titanium cobalt telluride (Ti6CoTe2) (space group P-62m)
functional: r²SCAN
DOS at E_F: 0.77 per eV per atom

SrPtZn6 (space group P4/mmm)
functional: r²SCAN
DOS at E_F: 0.45 per eV per atom

MoN (space group P63/mmc), at 600 K
functional: r²SCAN
phonon frequency at which cumulative κ_lat reaches 50% of the total: 153 1/cm
phonon frequency at which cumulative κ_lat reaches 90% of the total: 252 1/cm

pyrochlore Lu2Ge2O7 (space group Fd-3m)
functional: r²SCAN
r2SCAN-BTE phonon thermal conductivity at room temperature, maximised over all directions: 4.51 W/m-K

vanadium manganese gallium carbide (VMn3Ga2C2) (space group P3m1)
functional: r²SCAN
E_f: -0.27 eV per atom

SrMgGe (space group Pnma), Al on Mg's site
functional: DD-RSH-CAM
remark: further charges may be stable
(+1/0) donor level above the valence band: 0.30 eV
(+1/0) donor level below the conduction band: 0.00 eV

barium palladium aluminum phosphide (Ba2Pd6AlP) (space group R-3m)
functional: r²SCAN
reflectivity at 450 nm: 51 %
reflectivity at 550 nm: 48 %
reflectivity at 633 nm: 48 %
reflectivity at 650 nm: 49 %

α-Ge3N4
functional: r²SCAN
averaged Ge self-IFC: 477 N/m
averaged N self-IFC: 373 N/m